Pt2Ga2Te5 (P-3m1) by r²SCAN+rVV10 -> conventional cell volume 468.0 Å³, number of atoms in the cell 18
Ga2 N1 Sb1 (No. 156) by LAK -> conventional cell volume 81.11 Å³, number of formula units Z 1, volume per atom 20.28 Å³
Bi2 Lu3 Pt1 Tm3 (No. 189) by r²SCAN -> conventional cell volume 238.9 Å³, number of atoms in the cell 9, volume per atom 26.54 Å³
RaSrInSbO6 (F-43m) by r²SCAN -> conventional cell volume 566.4 Å³, number of atoms in the cell 40
As2 Ba1 In1 S4 (No. 23) by PET-OMat-S (machine-learned potential) -> conventional cell volume (Z = 2) 406.7 Å³, volume per atom 25.42 Å³
Mo2 Pt2 Rh5 (No. 12) by r²SCAN -> conventional cell volume (18 atoms) 260.3 Å³
Hg1 I1 Rb1 (No. 129) by r²SCAN+rVV10 -> conventional cell volume 243.8 Å³, number of atoms in the cell 6
ScCo2Sn (Fm-3m) by PET-OMat-S (machine-learned potential) -> conventional cell volume 239.6 Å³, number of atoms in the cell 16
Ge1 Li2 S4 Sn1 (No. 121) by GGA-PBEsol -> conventional cell volume 315.4 Å³, number of atoms in the cell 16
Mo12 N21 Sc4 (No. 189) by r²SCAN -> conventional cell volume 382.2 Å³, number of formula units Z 1
Cu2MgSiTe4 (Pnma) by r²SCAN+rVV10 -> conventional cell volume (Z = 4) 877.8 Å³
Mg2 Sn1 Y3 (No. 164) by WC -> conventional cell volume (Z = 1) 154.3 Å³
Al1 Ge3 Sr2 (No. 187) by r²SCAN -> conventional cell volume (Z = 1) 152.8 Å³
Br2 Cu3 O4 Sr2 (No. 139) by SevenNet-l3i5 (machine-learned potential) -> conventional cell volume 419.6 Å³, number of formula units Z 2, volume per atom 19.07 Å³
WPt2Cd (P4/mmm) by PET-OMat-S (machine-learned potential) -> conventional cell volume 66.44 Å³, number of atoms in the cell 4
Bi1 Ge2 Na2 Sb1 Te6 (No. 8) by GGA-PBEsol -> conventional cell volume 707.4 Å³, number of formula units Z 2
Ag2 Ni1 W1 (No. 47) by SOGGA -> conventional cell volume (4 atoms) 58.33 Å³, volume per atom 14.58 Å³
tetratin triphosphide (Sn4P3) (No. 166) by rev-vdW-DF2 -> conventional cell volume (hexagonal axes) 522.5 Å³, number of formula units Z 3, volume per atom 24.88 Å³
Pt2 S2 Se1 Te5 Zr2 (No. 8) by BEEF-vdW -> conventional cell volume (24 atoms) 637.5 Å³, volume per atom 26.56 Å³
Cl6 Cu2 K2 Rb1 (No. 12) by r²SCAN+U+rVV10 -> conventional cell volume (22 atoms) 634.3 Å³, volume per atom 28.83 Å³
C1 Ru1 Ti1 (No. 189) by GGA-PBE -> conventional cell volume 99.96 Å³, number of atoms in the cell 9
La3Pt4Cd4 (Immm) by GGA-PBEsol -> conventional cell volume 492.0 Å³, number of formula units Z 2
Hg1 Se2 Zn1 (No. 156) by SevenNet-l3i5 (machine-learned potential) -> conventional cell volume (4 atoms) 108.6 Å³, volume per atom 27.15 Å³
Hf1 Nb1 Ru1 Zn1 (No. 139) by HSE -> conventional cell volume (16 atoms) 265.8 Å³